formula, space group, theory, result
rock-salt TaN, -, r2SCAN+rVV10, unit cell volume 84.48 Å³; number of formula units Z 4
monoclinic Ba1 Mg4 O5, C2/m, DFT (PBEsol), unit cell volume 242.7 Å³; number of atoms in the cell 20; volume per atom 12.13 Å³
tetragonal Cd1 Cu2 Se4 Si1, I4̄2m, DFT (LDA), unit cell volume (16 atoms) 340.5 Å³; volume per atom 21.28 Å³
monoclinic Ni3 P4 Pd1 Zr3, Pm, DFT (PBEsol), unit cell volume 163.9 Å³; number of atoms in the cell 11; volume per atom 14.90 Å³